Calculated properties

When Nd₃FeGaS₇ (space group #173) is calculated with r²SCAN shifted to the HSE06 gap, the index of refraction at 589 nm for light polarized perpendicular to the c-axis is 2.49 and the nc(589 nm) is 2.53.
We ran DFT-PBEsol on hexagonal Fe₃Sn and found that its electron-phonon coupling strength in the minority spin channel is 0.38 and its electron–phonon transport coupling constant λtr for minority-spin carriers is 0.39.
When Ba₈Fe₈O₂₁ (space group #1) is calculated with r²SCAN+U, the shear modulus μ is 51.1 GPa, the Young's modulus of elasticity is 131 GPa, the Poisson's ratio ν is 0.29, the calculated density is 5.87 g/cm³, the hydrostatic bulk modulus is 102 GPa and the universal elastic anisotropy index is 1.0.
We ran r²SCAN+rVV10 on Sr2Ga (space group C2/m) and found that its ħω_p is 1.48 eV, its root-mean-square Fermi velocity is 2.59 ×10⁵ m/s, its product of resistivity and mean free path is 62.8 ×10⁻¹⁶ Ω m², its lowest free-carrier plasma energy is 1.26 eV, its plasma frequency along the direction where it is highest is 1.80 eV and its resistivity–mean free path product along the best axis is 46.0 ×10⁻¹⁶ Ω m².
When Hf3AlN (space group Cmcm) is calculated with DFT-r2SCAN, the signed spin polarisation of the current (majority +, minority −) is 0.00 %, the smallest principal value of the plasma frequency tensor is 1.84 eV, the plasma frequency maximized over polarization directions is 5.62 eV, the ρλ figure of merit is 15.6 10⁻¹⁶ Ω m², the minimum ρλ over the transport axes is 8.2 10⁻¹⁶ Ω m² and the worst-axis ρλ product is 57.6 10⁻¹⁶ Ω m².
We ran r²SCAN+rVV10 on In31MoTe16S32 (space group Cm) and found that its calculated density is 4.54 g/cm³, its signed distance to the hull of all other phases (positive above) is 71 meV atom⁻¹ and its energy of cohesion is 3.42 eV atom⁻¹.
We ran r²SCAN+rVV10 on TaNb₂WSe₈ (space group #187) and found that its mean atomic volume is 22 A^3/atom.
When Ca2Cu17 (space group R-3m) is calculated with DFT-r2SCAN, the reflectance at 450 nm is 57 %, the reflectance at 550 nm is 59 %, the reflectance at 633 nm is 68 % and the reflectance at 650 nm is 71 %.